First-principles data

Calculations on tetragonal Cs3Li2GaMo4O16 (I-42d) with r2SCAN yield a C11 of 37.1 GPa, a C12 of 15.0 GPa, a C13 of 15.1 GPa, a C33 of 44.8 GPa, a C44 of 18.0 GPa and a C66 of 15.7 GPa. With r2SCAN+U, we obtain for tetragonal CaV4O9 (P4/n) a C16 of -24.7 GPa. Calculations on Ti4Te5S (C2/m) with r2SCAN yield a C46 of -3.1 GPa. With r2SCAN, we obtain for SrPd3Si (P4/nmm) a C11 of 152 GPa, a C12 of 60.0 GPa, a C13 of 95.4 GPa, a C33 of 168 GPa, a C44 of 46.8 GPa and a C66 of 47.9 GPa. Calculations on monoclinic Pt2Ge5 (C2/c) with r2SCAN yield a C44 of 63.2 GPa, a C55 of 50.8 GPa, a C66 of 35.8 GPa, a C15 of 20.6 GPa, a C25 of 0.0 GPa and a C35 of -16.3 GPa. Calculations on BiO(NO3) (Aem2) with r2SCAN+rVV10 and r2SCAN yield a C11 of 44.3 GPa, a C12 of 33.2 GPa, a C13 of 22.7 GPa, a C22 of 108 GPa, a C23 of 23.3 GPa and a C33 of 86.9 GPa. With r2SCAN, we obtain for Ca7Pd2Ag2 (Imm2) a C44 of 11.8 GPa, a C55 of 21.1 GPa and a C66 of 20.8 GPa. Calculations on orthorhombic TiVO4 (Pmn2_1) with r2SCAN+U yield a C11 of 332 GPa, a C12 of 119 GPa, a C13 of 106 GPa, a C22 of 342 GPa, a C23 of 152 GPa and a C33 of 196 GPa.